LaIr3Ge2 (space group P6/mmm, No. 191) | r2SCAN meta-GGA (remark: metallic, and in good metals electrons carry most of the heat) | K/μ 1.89 | speed of sound (longitudinal) 4.95 km s⁻¹ | transverse wave speed cT 2.76 km s⁻¹ | Debye sound velocity vD 3.07 km s⁻¹ | Debye temperature TD 351 K | minimum lattice thermal conductivity 0.86 W/(m K)
Sc6Sn2B (space group Fm-3m, No. 225) | r2SCAN meta-GGA (remark: metallic, and in good metals electrons carry most of the heat) | K/μ 1.58 | speed of sound (longitudinal) 5.54 km s⁻¹ | transverse wave speed cT 3.24 km s⁻¹ | Debye sound velocity vD 3.60 km s⁻¹ | Debye temperature TD 386 K | minimum lattice thermal conductivity 0.87 W/(m K)
SrVSeO6 (space group P-31c, No. 163) | r2SCAN meta-GGA | K/μ 2.23 | speed of sound (longitudinal) 6.32 km s⁻¹ | transverse wave speed cT 3.34 km s⁻¹ | Debye sound velocity vD 3.74 km s⁻¹ | Debye temperature TD 476 K | minimum lattice thermal conductivity 1.3 W/(m K)
Cs3Re3S4I4 (space group Fm-3m, No. 225) | r2SCAN+rVV10 | K/μ 1.57 | speed of sound (longitudinal) 2.07 km s⁻¹ | transverse wave speed cT 1.22 km s⁻¹ | Debye sound velocity vD 1.35 km s⁻¹ | Debye temperature TD 123 K | minimum lattice thermal conductivity 0.23 W/(m K)
LaCoSn2Bi (space group P4/mmm, No. 123) | r2SCAN+rVV10 (remark: metallic, and in good metals electrons carry most of the heat) | K/μ 2.02 | speed of sound (longitudinal) 3.81 km s⁻¹ | transverse wave speed cT 2.08 km s⁻¹ | Debye sound velocity vD 2.32 km s⁻¹ | Debye temperature TD 236 K | minimum lattice thermal conductivity 0.52 W/(m K)
Fe2Rh (space group Cmmm) | r2SCAN meta-GGA (remark: metallic, and in good metals electrons carry most of the heat) | K/μ 1.96 | speed of sound (longitudinal) 6.17 km s⁻¹ | transverse wave speed cT 3.40 km s⁻¹ | Debye sound velocity vD 3.79 km s⁻¹ | Debye temperature TD 481 K | minimum lattice thermal conductivity 1.3 W/(m K)
BaIrO3 (space group P63mc, No. 186) | r2SCAN meta-GGA | K/μ 4.82 | speed of sound (longitudinal) 3.20 km s⁻¹ | transverse wave speed cT 1.29 km s⁻¹ | Debye sound velocity vD 1.46 km s⁻¹ | Debye temperature TD 178 K | minimum lattice thermal conductivity 0.54 W/(m K) [expt.: BaIrO3 (3C): Debye temperature 335 K (calorimetric, low-temperature specific heat)]
TeSe2 (space group C2, No. 5) | r2SCAN+rVV10 | K/μ 1.64 | speed of sound (longitudinal) 2.70 km s⁻¹ | transverse wave speed cT 1.56 km s⁻¹ | Debye sound velocity vD 1.73 km s⁻¹ | Debye temperature TD 168 K | minimum lattice thermal conductivity 0.34 W/(m K)
CaV2O6 (space group P-31m, No. 162) | r2SCAN meta-GGA | K/μ 2.62 | speed of sound (longitudinal) 7.01 km s⁻¹ | transverse wave speed cT 3.53 km s⁻¹ | Debye sound velocity vD 3.95 km s⁻¹ | Debye temperature TD 518 K | minimum lattice thermal conductivity 1.5 W/(m K)
ScZrTiIn (space group P4/nmm) | r2SCAN meta-GGA (remark: metallic, and in good metals electrons carry most of the heat) | K/μ 1.96 | speed of sound (longitudinal) 4.89 km s⁻¹ | transverse wave speed cT 2.69 km s⁻¹ | Debye sound velocity vD 3.00 km s⁻¹ | Debye temperature TD 323 K | minimum lattice thermal conductivity 0.75 W/(m K)
TiVGeC (space group P63mc, No. 186) | r2SCAN meta-GGA (remark: metallic, and in good metals electrons carry most of the heat) | K/μ 1.59 | speed of sound (longitudinal) 7.33 km s⁻¹ | transverse wave speed cT 4.29 km s⁻¹ | Debye sound velocity vD 4.75 km s⁻¹ | Debye temperature TD 610 K | minimum lattice thermal conductivity 1.6 W/(m K)
La2YMgCo (space group P4/mmm, No. 123) | r2SCAN meta-GGA (remark: metallic, and in good metals electrons carry most of the heat) | K/μ 2.30 | speed of sound (longitudinal) 3.70 km s⁻¹ | transverse wave speed cT 1.94 km s⁻¹ | Debye sound velocity vD 2.17 km s⁻¹ | Debye temperature TD 207 K | minimum lattice thermal conductivity 0.43 W/(m K)
Ag2As3 (space group C2/m, No. 12) | r2SCAN meta-GGA | K/μ 4.02 | speed of sound (longitudinal) 3.57 km s⁻¹ | transverse wave speed cT 1.54 km s⁻¹ | Debye sound velocity vD 1.74 km s⁻¹ | Debye temperature TD 182 K | minimum lattice thermal conductivity 0.46 W/(m K)
SrVF6 (space group P-1, No. 2) | r2SCAN+U | K/μ 2.21 | speed of sound (longitudinal) 4.36 km s⁻¹ | transverse wave speed cT 2.32 km s⁻¹ | Debye sound velocity vD 2.59 km s⁻¹ | Debye temperature TD 332 K | minimum lattice thermal conductivity 0.93 W/(m K)
Co6Sn2B (space group Fm-3m) | r2SCAN meta-GGA (remark: metallic, and in good metals electrons carry most of the heat) | K/μ 2.78 | speed of sound (longitudinal) 5.13 km s⁻¹ | transverse wave speed cT 2.53 km s⁻¹ | Debye sound velocity vD 2.84 km s⁻¹ | Debye temperature TD 371 K | minimum lattice thermal conductivity 1.1 W/(m K)
C7H6Cl2O3S (space group P-1, No. 2) | r2SCAN+rVV10 | K/μ 3.45 | speed of sound (longitudinal) 3.36 km s⁻¹ | transverse wave speed cT 1.53 km s⁻¹ | Debye sound velocity vD 1.73 km s⁻¹ | Debye temperature TD 225 K | minimum lattice thermal conductivity 0.69 W/(m K)